Computed values

Within r²SCAN+rVV10, As₂O₂S (P1) is found to have a conventional cell volume (Z = 6) of 571.8 Å³.